Calculated properties

Hf3Co4Zn (R-3m)
functional: r2SCAN
Re(ε) at 633 nm: 9.2
dielectric loss factor ε″ at 633 nm wavelength: 18

trigonal Gd2Cs2Se3S (P3m1)
functional: r²SCAN+rVV10
conduction-band effective mass parallel to the ab plane: 0.55 m₀
c-axis electron effective mass: 0.62 m₀

orthorhombic VCu2KSe4 (Ama2)
functional: r2SCAN
energy offset between the first and second valence bands: 0.03 eV

tetragonal V2HfO4 (I4_1/amd)
functional: PBEsol+DMFT
largest long-lived d-shell local moment in the paramagnetic state: 2.793 μB
largest instantaneous d-shell magnetic moment: 2.906 μB

PmBiO4 (C2/c)
functional: r2SCAN
O 2p electron count per atom (filled states): 4.9
VBM-referenced center of mass of the occupied O 2p partial DOS: -1.78 eV

orthorhombic YbPrS3 (Cmcm)
functional: r2SCAN
density of electronic states at ε_F: 0.15 per eV per atom

tetragonal YGeS (I4/mmm)
functional: r2SCAN
principal EFG component V_zz at the Y site: 2.59 ×10²¹ V/m²
EFG asymmetry (Y): 0.00
principal EFG component V_zz at the Ge site: -14.2 ×10²¹ V/m²
EFG asymmetry (Ge): 0.32
unsigned quadrupole coupling constant (QCC) of Ge: 67.4 MHz
frequency of the uppermost Ge NQR line: 11.1 MHz

monoclinic Ca4GdO10B3 (Cm)
functional: r2SCAN
C33: 167 GPa
C44: 28.9 GPa
C66: 52.6 GPa